Calculated properties

## PdCoO₂(011̄2) grown on NiS(112̄0)
r2SCAN+rVV10 results
interfacial work of separation: 1.27 J/m²
shortest interfacial contact distance: 1.96 Å
contact potential difference Φ(PdCoO₂) − Φ(NiS): -0.43 eV

## MgCd₃Se₄ (space group #215)
DFT (r2SCAN) results
volume: 28.2 Å^3/atom

## Nb₂Mn₃Ni (space group #166)
DFT (r2SCAN) results
largest local spin moment inside an integration sphere: 3.03 Bohr magnetons

## NdTe₂Se (space group #63)
r2SCAN+rVV10 results
principal EFG component Vzz at the Se site: -7.40 ×10²¹ V/m²
ηQ(Se): 0.16

## Fr₂GeO₃ (space group #64), temperature: 300
DFT (r2SCAN) results
c-axis lattice thermal conductivity at 300 K from the Boltzmann transport equation with r2SCAN: 0.43 W/(m K)

## Nb₂SiTe₄ (space group #14), I_Te defect, site 4e, (x, y, z) = (0.12, 0.73, 0.88), μ limit with the lowest defect E_form
r2SCAN+rVV10 with HSE06 band edges results
defect formation enthalpy with the Fermi energy at midgap: 1.52 eV

## NdRu₂Si₂ (space group #139)
DFT (r2SCAN) results
(ρλ)_max (worst transport axis): 18.2 ×10⁻¹⁶ Ω m²

## GaAlSb₂ (space group #115)
a model fitted to full electron-phonon transport (PBEsol, on bands fitted to HSE06's, with spin-orbit coupling) results
peak n-type power factor (PF): 53 μW/(cm K²)

## silicon ditelluride (SiTe₂) (space group #72), (001) biaxial strain, ε = +1.5%
HSE06+D3(BJ) results
calculated minimum direct band gap: 0.720 eV
strain energy Es: 1.487 meV per atom
average in-plane normal stress (+ tensile, − compressive): 0.483 GPa

## LiSrLaO₃ (space group #62)
hybrid DFT (HSE06) results
calculated smallest direct band-gap energy Eg,dir: 4.83 eV
calculated electronic band gap Eg with SOC included: 4.82 eV

## ZnFeP₂O₇ (space group #2)
r2SCAN+U results
log-log slope of magnetic moment versus volume: 0.01
bulk modulus B: 98.9 GPa

## rhombohedral lanthanum cobalt manganite, absolute temperature 600 K
r2SCAN+U results
intragranular κ_lat along the a axis (grain size 100 nm): 1.4 W/(m K)
phonon thermal conductivity in the b direction inside one 100 nm grain: 1.4 W/(m K)
κL along c in a single 100 nm grain: 1.5 W/(m K)

## CoPt₂Ni (space group #10), (001) biaxial strain, ε = +1.2%
hybrid DFT (HSE06) results
remark: without LO-TO splitting
highest Γ-point phonon frequency: 236 cm⁻¹

## Y₄Pd₂Cu (space group #166)
DFT (r2SCAN) results
remark: metallic, and in good metals electrons carry most of the heat
ratio of bulk to shear moduli (K/G): 2.97
compressional wave velocity: 4.10 km s⁻¹
transverse sound velocity: 1.98 km s⁻¹
Debye-averaged speed of sound: 2.22 km s⁻¹
Debye temperature θD: 230 K
κL,min: 0.54 W/(m K)

## W₂CoPt (space group #139)
DFT (r2SCAN) results
wavelength of the reflectance dip: 520 nm
R_min at the reflectivity dip: 55 %

## W2Se3S (space group P-6m2), S vacancy, in the growth that favours it most
r2SCAN+rVV10 with HSE06 band edges results
defect formation enthalpy with the Fermi energy at midgap: 2.39 eV

## SF6 (space group Im-3m), at 8 GPa
DFT (LDA) results
lowest Γ-point phonon frequency excluding acoustic modes (imaginary reported as negative): -110.0 cm⁻¹

## Nb₂Pd₃Se₈ (space group #55), W_Nb defect
r2SCAN with HSE06 band edges results
remark: further charges may be stable
number of singly occupied orbitals in the +1 charge state: 0.00
number of singly occupied orbitals in the 0 charge state: 1

## In2Si2O7 (space group C2/m), holes
r2SCAN+SOC results
remark: The holes are so heavy that they may hop rather than move in bands, which the calculation assumes
highest power factor normalised by the relaxation time at 300 K: 25 ×10¹⁰ W/(m K² s)
highest power factor normalised by the relaxation time at 600 K: 31 ×10¹⁰ W/(m K² s)
highest power factor normalised by the relaxation time at 900 K: 32 ×10¹⁰ W/(m K² s)

## PbO(100) on a BP(110) substrate
r2SCAN+rVV10 with HSE06 band edges results
valence band offset Ev(PbO) − Ev(BP): 0.226 eV
conduction band offset Ec(PbO) − Ec(BP): 1.18 eV

## SrAg₂As₂ (space group #139)
DFT (r2SCAN) results
bandwidth of hyperbolic dispersion: 0.00 eV
average interband dielectric loss factor ε″ over the 800–2500 nm band: 15

## VRu₂Zn (space group #63)
DFT (r2SCAN) results
average Bader volume of V: 9.1 Å³
average Bader volume of Ru: 16.6 Å³
average Bader volume of Zn: 10.7 Å³

## Zr₂Pt₂Cu₂InAl (space group #115)
DFT (r2SCAN) results
In 5s orbital occupancy per atom: 1.2
occupied In 5s band centre relative to EF: -6.63 eV
In 5p orbital occupancy per atom: 2.6
occupied In 5p band centre relative to EF: -3.31 eV
Al 3p orbital occupancy per atom: 2.6
occupied Al 3p band centre relative to EF: -3.44 eV

## barium hexafluorohafnate (BaHfF₆) (space group #225)
hybrid DFT (HSE06) results
calculated E_gap: 9.11 eV